First-principles data

1. O6ScY3 (Ia-3), Y antisite on the Sc site, optimal growth conditions for forming the defect: r²SCAN with HSE06 band edges (remark: Its formation energy is below zero at every Fermi level, so either the crystal takes up this defect in bulk, or a competing phase that would limit it isn't listed) energy of defect formation with the Fermi level at the gap centre -0.25 eV
2. N2SrTi (P4/nmm), Li atom occupying a Sr lattice site, optimal growth conditions for forming the defect: r²SCAN with HSE06 band edges energy of defect formation with the Fermi level at the gap centre 1.89 eV
3. N6Sr5Ti2 (C2/c), La atom occupying a Sr lattice site, at (0.16, 0.38, 0.72), Wyckoff 8f, defect E_form minimized over allowed chemical potentials: r²SCAN with HSE06 band edges (remark: further charges may be stable) energy of defect formation with the Fermi level at the gap centre -0.19 eV
4. O16Sn7Ti (Immm), missing Sn atom, Wyckoff 4i, x = 0, y = 0, z = 0.25, growth conditions giving the defect its lowest formation energy: r²SCAN with HSE06 band edges energy of defect formation with the Fermi level at the gap centre 8.20 eV
5. N2OSi2 (Cmc21), As atom occupying a N lattice site, optimal growth conditions for forming the defect: r²SCAN with HSE06 band edges (remark: further charges may be stable) energy of defect formation with the Fermi level at the gap centre 3.04 eV
6. tetradymite (Bi2Te2S) (R-3m), interstitial H, in the growth that favours it most: r²SCAN+rVV10 with HSE06 band edges energy of defect formation with the Fermi level at the gap centre 1.37 eV
7. In2Mg2Se5 (P-3m1), H interstitial, optimal growth conditions for forming the defect: r²SCAN+rVV10 with HSE06 band edges energy of defect formation with the Fermi level at the gap centre 1.03 eV
8. Br7Nb3S (P3m1), O atom occupying a Br lattice site, Wyckoff position 3d (0.83, 0.17, 0.73), growth conditions most favorable for the defect: r²SCAN+rVV10 with HSE06 band edges energy of defect formation with the Fermi level at the gap centre 0.81 eV
9. Ga2Te3 (Cc), Ga self-interstitial, optimal growth conditions for forming the defect: r²SCAN+rVV10 with HSE06 band edges energy of defect formation with the Fermi level at the gap centre 1.83 eV
10. CsOH·2H2O (Pca21), missing O atom, Wyckoff 4a (0.2, 0.19, 0.69), at the chemical potential limit that most favors the defect: r²SCAN with HSE06 band edges (remark: further charges may be stable) energy of defect formation with the Fermi level at the gap centre 0.94 eV
11. O4PdTi (I41md), N atom occupying an O lattice site, 8b position, fractional coordinates 0, 0.31, 0.99, equilibrated with the material's decomposition products: r²SCAN with HSE06 band edges energy of defect formation with the Fermi level at the gap centre 4.01 eV
12. AsBaSe3 (P21/c), missing As atom, optimal growth conditions for forming the defect: r²SCAN+rVV10 with HSE06 band edges (remark: further charges may be stable) energy of defect formation with the Fermi level at the gap centre 1.08 eV